DFT results

[MACE-MPA-0 (machine-learned potential)] PbHgTe2 (R-3m, rhombohedral): unit cell volume (hexagonal axes) = 384.0 Å³, number of formula units Z = 3, volume per atom = 32.00 Å³
[MACE-MPA-0 (machine-learned potential)] InGa2Al3As4Sb2 (Cm, monoclinic): unit cell volume = 636.3 Å³, number of atoms in the cell = 24, volume per atom = 26.51 Å³